Simulation summary

Crystal, Space group, Method, Result
C8H16Cl2CuHg2N8, "P-1, #2", r2SCAN+rVV10, 3d-projected electron count per Cu site in the occupied bands 9.3; occupied Cu 3d band center relative to the valence band maximum -2.40 eV; 5d-projected electron count per Hg site in the occupied bands 9.8; occupied Hg 5d band center relative to the valence band maximum -7.08 eV; 2p-projected electron count per C site in the occupied bands 2.8; occupied C 2p band center relative to the valence band maximum -5.27 eV
FePd2Au2, "I4/mmm, #139", DFT (r2SCAN), 3d-projected electron count per Fe site in the occupied bands 6.4; mean energy of the filled iron 3d states measured from the Fermi level -3.79 eV; 4d-projected electron count per Pd site in the occupied bands 9.4; mean energy of the filled palladium 4d states measured from the Fermi level -3.03 eV; 5d-projected electron count per Au site in the occupied bands 9.8; mean energy of the filled gold 5d states measured from the Fermi level -4.12 eV